Calculated properties

crystal & space group & theory & result \\
\hline
triclinic C18H22N2O4 & No. 2 & r2SCAN+rVV10 & field gradient Vzz (N) -7.40 ×10²¹ V/m²; field gradient's asymmetry (N) 0.16; quadrupole coupling size (N) 3.66 MHz; highest NQR line (N) 2.89 MHz \\
scheelite RbRuO4 & - & r2SCAN & field gradient Vzz (Rb) -0.57 ×10²¹ V/m²; field gradient's asymmetry (Rb) 0.01; quadrupole coupling size (Rb) 1.84 MHz; highest NQR line (Rb) 0.919 MHz; field gradient Vzz (Ru) -13.3 ×10²¹ V/m²; field gradient's asymmetry (Ru) 0.00 \\
tetragonal BaSrRh2Sn2 & No. 99 & r2SCAN & field gradient Vzz (Ba) -4.83 ×10²¹ V/m²; field gradient's asymmetry (Ba) 0.00; quadrupole coupling size (Ba) 27.5 MHz; highest NQR line (Ba) 13.8 MHz; field gradient Vzz (Sr) 1.73 ×10²¹ V/m²; field gradient's asymmetry (Sr) 0.00 \\
rhombohedral Sr2PtGa & No. 160 & r2SCAN+rVV10 & field gradient Vzz (Ga) 11.4 ×10²¹ V/m²; field gradient's asymmetry (Ga) 0.00; quadrupole coupling size (Ga) 47.3 MHz; highest NQR line (Ga) 23.6 MHz \\
Rb2U3O8(IO3)4 & P-1 & r2SCAN & field gradient Vzz (Rb) 2.31 ×10²¹ V/m²; field gradient's asymmetry (Rb) 0.82; quadrupole coupling size (Rb) 7.47 MHz; highest NQR line (Rb) 4.13 MHz \\
orthorhombic ZrPdAl & No. 63 & r2SCAN & field gradient Vzz (Zr) -1.85 ×10²¹ V/m²; field gradient's asymmetry (Zr) 0.66; quadrupole coupling size (Zr) 7.89 MHz; highest NQR line (Zr) 2.21 MHz; field gradient Vzz (Pd) -6.69 ×10²¹ V/m²; field gradient's asymmetry (Pd) 0.06 \\
tetragonal ZnAl5 & No. 123 & r2SCAN & field gradient Vzz (Zn) -1.09 ×10²¹ V/m²; field gradient's asymmetry (Zn) 0.00; quadrupole coupling size (Zn) 3.21 MHz; highest NQR line (Zn) 0.962 MHz \\
trigonal InSnSb & No. 156 & r2SCAN+rVV10 & field gradient Vzz (Sb) 2.48 ×10²¹ V/m²; field gradient's asymmetry (Sb) 0.00; quadrupole coupling size (Sb) 32.6 MHz; highest NQR line (Sb) 9.77 MHz \\